Simulation summary

Crystal & Space group & Functional & Result \\
\hline
ZrSiC$_{2}$ & P3m1, #156 & PBEsol & volume of the unit cell (12 atoms) 157.8 Å³; volume per atom 13.15 Å³ \\
Ta2WIr3Ge3 & Imm2 & PBE & unit-cell volume 324.0 Å³; number of atoms in the cell 18; volume per atom 18.00 Å³ \\
PtPdSi$_{2}$ & P2$_{1}$/m, #11 & r²SCAN & cell volume V 119.7 Å³; number of atoms in the cell 8 \\
Ni$_{5}$MgAs & P4/mmm, #123 & PET-OMat-S (machine-learned potential) & unit cell volume (7 atoms) 88.53 Å³ \\
SiO$_{2}$ & Imma, #74 & Tersoff (force field) & cell volume V 473.0 Å³; number of formula units Z 8; volume per atom 19.71 Å³ \\
Sc4S3O5 & Cm & r²SCAN & cell volume V 388.6 Å³; number of atoms in the cell 24 \\
Pt$_{6}$Ni$_{5}$Si & Cmmm, #65 & PET-OMat-S (machine-learned potential) & unit cell volume 320.3 Å³; number of atoms in the cell 24 \\
LaIrP & I41md & PET-MAD-S 1.6 (machine-learned potential) & conventional cell volume 249.6 Å³; number of formula units Z 4 \\
TiSe$_{2}$ & R3m, #160 & r2SCAN+D3(BJ) & unit cell volume (hexagonal axes) 198.2 Å³; number of formula units Z 3 \\
ordered Ba$_{0.5}$Sr$_{0.5}$Hf$_{0.5}$Zr$_{0.5}$O$_{3}$ & F$\bar{4}$3m, #216 & PBEsol & conventional cell volume (40 atoms) 567.8 Å³ \\
Au$_{2}$Ir$_{2}$Te$_{5}$ & Pm, #6 & r2SCAN+rVV10 & cell volume V (Z = 8) 1715 Å³; volume per atom 23.82 Å³ \\
In$_{2}$Sn & Fm$\bar{3}$m, #225 & r2SCAN+D3(BJ)-ATM & conventional cell volume 363.3 Å³; number of atoms in the cell 12 \\
bcc Co & - & r²SCAN & volume of the unit cell 21.88 Å³; number of atoms in the cell 2 \\
In$_{3}$GaAl$_{2}$Sb$_{6}$ & Pmm2, #25 & PET-MAD-S 1.6 (machine-learned potential) & unit cell volume (Z = 1) 384.7 Å³ \\
Pb$_{3}$Sn$_{3}$S$_{2}$Se$_{4}$ & P$\bar{3}$m1, #164 & r²SCAN & unit cell volume (12 atoms) 329.0 Å³ \\
Ta5Ru & Cmmm & PBEsol & volume of the conventional unit cell (Z = 2) 201.7 Å³ \\
In2Te5 & C2/m & r2SCAN+D3(BJ) & cell volume V 487.2 Å³; number of formula units Z 2 \\
Ti$_{3}$Nb$_{2}$AlRu$_{6}$ & C2/m, #12 & r²SCAN & volume of the conventional unit cell 352.9 Å³; number of formula units Z 2 \\
Rb2OsO4 & P-62m & HSE06 & volume of the conventional unit cell (Z = 1) 126.7 Å³ \\
Sn$_{5}$C$_{3}$Ge$_{2}$ & P3m1, #156 & PET-MAD-S 1.6 (machine-learned potential) & unit cell volume (Z = 1) 209.7 Å³ \\
BaMgPt6O8 & Pm-3 & MACE-MPA-0 (machine-learned potential) & volume of the unit cell 202.9 Å³; number of atoms in the cell 16; volume per atom 12.68 Å³ \\
SrMnZrN$_{3}$ & P2$_{1}$/m, #11 & MACE-MPA-0 (machine-learned potential) & cell volume V 179.1 Å³; number of atoms in the cell 12 \\
Cs$_{2}$OsO$_{2}$Cl$_{4}$ & I4/mmm, #139 & HSE06 & volume of the conventional unit cell (Z = 2) 550.6 Å³; volume per atom 30.59 Å³ \\
PbGe$_{2}$Si$_{5}$ & Fmm2, #42 & PBEsol & unit cell volume (32 atoms) 727.0 Å³ \\